Within SevenNet-l3i5 (machine-learned potential), Y2InO (R-3m) is found to have a lowest optical phonon at the zone centre (negative if imaginary) of -129.3 cm⁻¹.

monoclinic Br5 I1 Li2 Te1 (No. 8) (ε = +2% along [100], all other strain components zero) was studied in rVV10, where its lowest optical phonon at the zone centre (negative if imaginary) equals 54.56 cm⁻¹.

2H-YCuO2 (No. 194) (ε_biax = +1% in the (0001) plane) was studied in GGA-PBEsol, where its lowest optical phonon at the zone centre (negative if imaginary) equals 37.27 cm⁻¹, its mean electronic relative permittivity equals 5.044, its long-wavelength refractive index (mean over directions) equals 2.246 and its birefringence (extraordinary less ordinary index) equals -0.137.

Mg2NbZn3 (P4/mmm) was studied in MACE-MPA-0 (machine-learned potential) (remark: doubtful: it relaxed to a cell whose proportions differ from the given one's by over 8%), where its lowest optical phonon at the zone centre (negative if imaginary) equals 68.00 cm⁻¹.

S (Cmcm) (at 8 GPa) was studied in LDA, where its lowest optical phonon at the zone centre (negative if imaginary) equals 116.4 cm⁻¹.

Pb2CaMoO6 (C2/m) (on the lattice of Ba2CaMoO6) was studied in SevenNet-0+D3(BJ) (machine-learned potential), where its lowest optical phonon at the zone centre (negative if imaginary) equals 20.00 cm⁻¹.

Within MACE-MPA-0 (machine-learned potential), Sr2LuSbO6 (C2/m) is found to have a lowest optical phonon at the zone centre (negative if imaginary) of 67.73 cm⁻¹.

Within r2SCAN+D3(BJ), tetragonal F4 Mg1 Rb1 Tl1 (No. 107) is found to have a lowest optical phonon at the zone centre (negative if imaginary) of 55.58 cm⁻¹, a mean electronic relative permittivity of 2.651, a long-wavelength refractive index (mean over directions) of 1.628 and a birefringence (extraordinary less ordinary index) of -0.054.

IrPt (Pmma) (on the lattice of CoPt) was studied in r²SCAN, where its lowest optical phonon at the zone centre (negative if imaginary) equals 93.36 cm⁻¹.

trigonal Bi1 S1 Sb1 Se2 (No. 156) (cell parameters taken from InSbSSe2) was studied in optPBE-vdW, where its lowest optical phonon at the zone centre (negative if imaginary) equals 47.70 cm⁻¹.

orthorhombic carbon disulphide (No. 64) (under 6 GPa pressure) was studied in rev-vdW-DF2, where its lowest optical phonon at the zone centre (negative if imaginary) equals 84.80 cm⁻¹.

Within PET-MAD-S 1.6 (machine-learned potential), Cd4S2SeTe (I-4) is found to have a lowest optical phonon at the zone centre (negative if imaginary) of 41.96 cm⁻¹, a mean lattice thermal conductivity at 300 K of 4.389 W/(m K), a lattice thermal conductivity across the c axis at 300 K of 4.346 W/(m K), a lattice thermal conductivity along the c axis at 300 K of 4.477 W/(m K) and a mean lattice thermal conductivity at 300 K with a single isotope of each element of 4.445 W/(m K).

trigonal ordered In0.25Ga0.75Te0.75S0.25 (No. 156) (biaxially strained by +2% in the (0001) plane, cell otherwise fixed) was studied in r2SCAN+D3(BJ), where its lowest optical phonon at the zone centre (negative if imaginary) equals 15.89 cm⁻¹.

ZnScZr2 (P4mm) was studied in MACE-MPA-0 (machine-learned potential), where its lowest optical phonon at the zone centre (negative if imaginary) equals 94.58 cm⁻¹.

CoZn2 (P-3m1) was studied in HSE, where its lowest optical phonon at the zone centre (negative if imaginary) equals 85.82 cm⁻¹.

Within MACE-MPA-0 (machine-learned potential), orthorhombic Co1 Cu4 In7 (No. 35) is found to have a lowest optical phonon at the zone centre (negative if imaginary) of 35.28 cm⁻¹.

Within GGA-PBEsol, orthorhombic Sn1 Ta1 Ti2 (No. 63) is found to have a lowest optical phonon at the zone centre (negative if imaginary) of 95.14 cm⁻¹, an electron-phonon coupling constant λ of 0.483 and an electrons' mean free path at 300 K of 2.671 nm.

Within GGA-PBEsol, AgIn5 (P4/mmm) is found to have a lowest optical phonon at the zone centre (negative if imaginary) of 11.42 cm⁻¹.

tetragonal Cu1 Ga3 Sb2 Se2 (No. 115) was studied in r²SCAN, where its lowest optical phonon at the zone centre (negative if imaginary) equals 49.81 cm⁻¹.

Within GGA-PBEsol, orthorhombic Ag1 Co3 Fe1 (No. 63) is found to have a lowest optical phonon at the zone centre (negative if imaginary) of 109.4 cm⁻¹.

tetragonal Hf2 In1 Zr1 (No. 123) was studied in r²SCAN, where its lowest optical phonon at the zone centre (negative if imaginary) equals 81.04 cm⁻¹.

tetragonal Al2 Si1 Te1 (No. 122) was studied in LDA, where its lowest optical phonon at the zone centre (negative if imaginary) equals 69.99 cm⁻¹.

cubic Ag1 La5 S8 (No. 216) was studied in PET-MAD-S 1.6 (machine-learned potential), where its lowest optical phonon at the zone centre (negative if imaginary) equals 30.31 cm⁻¹.

trigonal Ca1 Cl1 O6 Tl1 (No. 149) was studied in MACE-MPA-0 (machine-learned potential), where its lowest optical phonon at the zone centre (negative if imaginary) equals -65.56 cm⁻¹.